Calculated properties

formula, space group, method, formation energy [eV/atom], experimental value
dilanthanum triselenide (La₂Se₃), No. 167, AM05, -1.9, "La2Se3 (cubic, I-43d): formation enthalpy = -933 kJ/mol (298 K)"
Sr₄ZnSi₃, No. 25, GGA-PBEsol, -0.4, -